Calculated properties

zincblende aluminum antimonide
functional: DFT-r2SCAN
conventional cell volume: 235.7 Å³
number of atoms in the cell: 8
volume per atom: 29.47 Å³

Pt4Au3Sn (space group I4/mmm)
functional: DFT-PBEsol
conventional cell volume: 260.9 Å³
number of formula units Z: 2
volume per atom: 16.31 Å³

ordered BeMgS0.5Te1.5 (space group P-4m2, tetragonal)
functional: MS0
conventional cell volume (8 atoms): 202.2 Å³
volume per atom: 25.27 Å³

Sc6HfGeN (space group F-43m, cubic)
functional: PET-OMat-S (machine-learned potential)
conventional cell volume (36 atoms): 723.6 Å³

gallium aluminum phosphide GaAl4P5 (space group R3m, rhombohedral)
functional: r2SCAN+D3(BJ)
conventional cell volume (hexagonal axes): 607.4 Å³
number of formula units Z: 3

strontium lithium arsenide SrLiAs (space group P6_3/mmc, hexagonal)
functional: DFT-r2SCAN
conventional cell volume: 142.5 Å³
number of atoms in the cell: 6

indium tin antimonide InSnSb (space group P3m1, trigonal)
functional: r2SCAN+rVV10
conventional cell volume: 86.58 Å³
number of atoms in the cell: 3

lanthanum aluminum silicide LaAl2Si2 (space group P-3m1, trigonal)
functional: MS2
conventional cell volume: 107.3 Å³
number of formula units Z: 1
volume per atom: 21.47 Å³

cobalt(II) arsenate (space group R-3m, rhombohedral)
functional: r2SCAN+rVV10
conventional cell volume (hexagonal axes, Z = 3): 413.4 Å³

manganese technetium oxide MnTcO5 (space group I-4, tetragonal)
functional: DFT-r2SCAN
conventional cell volume: 726.9 Å³
number of atoms in the cell: 56

Hg2STe (space group P6_3mc, hexagonal)
functional: DFT-PBEsol
conventional cell volume: 239.6 Å³
number of formula units Z: 2

In2Al2PSb3 (space group P3m1, trigonal)
functional: PET-OMAD-S (machine-learned potential)
conventional cell volume: 234.8 Å³
number of formula units Z: 1
volume per atom: 29.35 Å³

niobium vanadium oxide NbV3O8 (space group Cmmm, orthorhombic)
functional: DFT-PBE
conventional cell volume: 252.1 Å³
number of formula units Z: 2
volume per atom: 10.51 Å³

alpha-tin
functional: DFT-PBE
conventional cell volume: 294.5 Å³
number of atoms in the cell: 8

mercury lead sulfide HgPbS2 (space group P4/mmm, tetragonal)
functional: DFT-PBEsol
conventional cell volume: 91.87 Å³
number of formula units Z: 1
volume per atom: 22.97 Å³

cadmium mercury zinc telluride Cd4HgZnTe6 (space group P3m1, trigonal)
functional: SevenNet-l3i5 (machine-learned potential)
conventional cell volume (12 atoms): 425.0 Å³

barium cerium tin oxide Ba2CeSnO6 (space group I4/m, tetragonal)
functional: DFT-r2SCAN
conventional cell volume (20 atoms): 313.6 Å³
volume per atom: 15.68 Å³

cubic calcium zirconate
functional: DFT-HSE06
conventional cell volume: 69.04 Å³
number of atoms in the cell: 5

Ba2H3I (space group P-3m1, trigonal)
functional: r2SCAN+rVV10
conventional cell volume: 139.3 Å³
number of atoms in the cell: 6

zirconium indium silicide Zr6InSi (space group Pm-3, cubic)
functional: DFT-HSE06
conventional cell volume (Z = 1): 169.7 Å³
volume per atom: 21.21 Å³

C4H4ClCuN2S (space group P-1, triclinic)
functional: r2SCAN+rVV10
conventional cell volume (52 atoms): 608.4 Å³
volume per atom: 11.70 Å³

copper thiophosphate (space group Pmn2_1, orthorhombic)
functional: DFT-PBE
conventional cell volume (16 atoms): 282.1 Å³

magnesium rhodium cobalt carbide MgRh2CoC (space group P4/mmm, tetragonal)
functional: DFT-HSE06
remark: doubtful
conventional cell volume (Z = 1): 62.78 Å³
volume per atom: 12.56 Å³

indium aluminum arsenide In3AlAs4 (space group Pmm2, orthorhombic)
functional: MS0
conventional cell volume: 216.4 Å³
number of formula units Z: 1
volume per atom: 27.05 Å³

CaSrHf2O6 (space group P4/mmm)
functional: MACE-MPA-0 (machine-learned potential)
conventional cell volume (10 atoms): 140.0 Å³
volume per atom: 14.00 Å³

intermetallic Ta7Cr (space group I4/mmm, tetragonal)
functional: DFT-HSE06
conventional cell volume (Z = 2): 276.6 Å³

thallium gallium chloride TlGaCl6 (space group C2, monoclinic)
functional: PET-MAD-S 1.6+D3(BJ) (machine-learned potential)
conventional cell volume (Z = 2): 405.4 Å³

K3SmAs2S8 (space group C2/c)
functional: LAK
conventional cell volume: 1571 Å³
number of formula units Z: 4
volume per atom: 28.06 Å³

rubidium magnesium zirconium selenide Rb2MgZr2Se6 (space group C2/m, monoclinic)
functional: r2SCAN+rVV10
conventional cell volume (Z = 2): 638.7 Å³
volume per atom: 29.03 Å³

4H-SnS2 (space group P63mc)
functional: PBE+D3(BJ)
conventional cell volume: 135.5 Å³
number of formula units Z: 2
volume per atom: 22.58 Å³

aluminum selenide (space group Cc, monoclinic)
functional: HSE06+D3
conventional cell volume: 474.0 Å³
number of formula units Z: 4
volume per atom: 23.70 Å³

Bi4CdS7 (space group P-3m1)
functional: r2SCAN+rVV10
conventional cell volume (Z = 1): 301.1 Å³
volume per atom: 25.09 Å³